Calculated properties

Crystal; Space group; Case; Theory; Minimum optical phonon frequency ω_min at the Γ point (imaginary modes negative) [cm⁻¹]
BiNa₂Cs; #59; -0.5% strain applied along the [010] axis; MACE-MPA-0 (machine-learned potential); 37.00